Formula & Symmetry & Method & Result \\
\hline
NaW₂O₆ & Fm3̄m & PET-OMAD-S (machine-learned potential) & unit-cell volume 453.6 Å³; number of formula units Z 4 \\
Nb₅Cu₂ & I4/mmm & PBEsol & unit-cell volume 222.8 Å³; number of atoms in the cell 14; volume per atom 15.92 Å³ \\
Cs₂Hg₂Br₂I₃Cl & Pm & r2SCAN & unit-cell volume (10 atoms) 453.8 Å³ \\
CuBiPI & R3m & LDA & unit-cell volume (hexagonal axes, 12 atoms) 287.6 Å³; volume per atom 23.97 Å³ \\
NiAlPb & F4̄3m & HSEsol & unit-cell volume 212.8 Å³; number of formula units Z 4 \\
TiN & P6̄m2 & SevenNet-0 (machine-learned potential) & unit-cell volume (Z = 1) 19.86 Å³ \\
In₂GeHfO₇ & Cm & PBE & unit-cell volume (Z = 2) 324.6 Å³ \\
SnBi₆Sb₂Se & R3m & r²SCAN+rVV10 & unit-cell volume (hexagonal axes, Z = 3) 987.6 Å³ \\